Computed values

crystal & symmetry & system & theory & remark & result \\
\hline
Co3Al3Si4 & Im-3m & neutral Al vacancy, Al-rich & r2SCAN meta-GGA & - & defect formation energy (no ionic relaxation) 2.58 eV; variation of the total magnetic moment 0.0 μ_B \\
Pr3NiSn2 & Pnma & - & r2SCAN meta-GGA & - & density 6.95 g/cm3; formation energy with respect to competing phases 17 meV per atom; density of states at the Fermi energy 0.43 per eV per atom \\
NaO & Cmce & - & DFT (PBEsol) & - & transverse acoustic velocity v$_{T}$ in polycrystalline form 3.215 km s⁻¹; Debye temperature (elastic) 453.7 K \\
Zn$_{8}$Pt$_{4}$Sr & I4/mmm & - & r2SCAN meta-GGA & - & average QTAIM atomic volume of Sr 17.1 Å³; average QTAIM atomic volume of Pt 21.0 Å³; average QTAIM atomic volume of Zn 13.8 Å³ \\
LiN3 & R-3m & O substituting for N (1-fold site), 1 in 24 & PBEsol+D3(BJ) & doubtful: the cell's symmetry or starting geometry may have kept it from a lower structure & largest single-site spin moment (m$_{max}$) 0.191 μ_B \\
(10$\bar{1}$0) Ta$_{3}$MgN$_{4}$ surface & P$\bar{3}$m1 & - & r2SCAN meta-GGA & - & vacuum work function 3.5 eV \\
PtIr$_{2}$B$_{2}$ & I4/mmm & - & r2SCAN meta-GGA & - & spectral reflectance R(λ) at 450 nm 53 %; spectral reflectance R(λ) at 550 nm 63 %; spectral reflectance R(λ) at 633 nm 68 %; spectral reflectance R(λ) at 650 nm 69 % \\
barium cuprate & C2/m & - & r2SCAN+U & - & AFM–PM transition temperature T$_{N}$ 5.9 K; T$_{MFA}$ 8.4 K; T$_{CW}$ -13 K; magnon bandwidth 5.6 meV; maximum magnon velocity v$_{max}$ 3.5 km s⁻¹; magnon velocity (minimum) 0.96 km s⁻¹ \\
Lu3Si5 on GaN(10-10) & - & - & r2SCAN with HSE06 band edges & this method failed its lab check & electron injection barrier 1.44 eV; hole injection barrier 1.71 eV \\
HgAlSBr & Cm & - & DFT (PBEsol) & - & density 5.020 g/cm3; average nearest-neighbor distance 2.579 angstrom; a-axis length 6.265 angstrom; length of lattice vector b 3.618 angstrom; c-axis length 10.07 angstrom; lattice angle β of the conventional cell 100.3 ° \\
C$_{9}$H$_{15}$NOS & P$\bar{1}$ & - & r2SCAN+rVV10 & - & energy separation ΔE to the next valence band 0.08 eV \\
(010) Cu$_{2}$Ag$_{2}$TeO$_{6}$ surface & C2/m & top layer AgCuO$_{2}$, then TeO$_{2}$ & r2SCAN meta-GGA & - & m$_{loc}$ of the uppermost Cu sites 0.51 μ_B \\